DFT results

Crystal	Symmetry	Theory	Result
cubic SrZn₄Se₅	P2₁3	DFT (r2SCAN)	magnetic moment 0.00 μB/formula unit
orthorhombic NiSi₄P₃	Pmm2	DFT (r2SCAN)	magnetic moment per formula unit 0.00 μB